Within TM, cubic niobium metal (Nb) (Fd-3m) is found to have a cell volume V of 444.7 Å³, a number of atoms in the cell of 24 and a volume per atom of 18.53 Å³.
orthorhombic ThTi<sub>2</sub>N<sub>4</sub> (Pna2<sub>1</sub>) was studied in r2SCAN meta-GGA, where its cell volume V equals 392.0 Å³ and its number of atoms in the cell equals 28.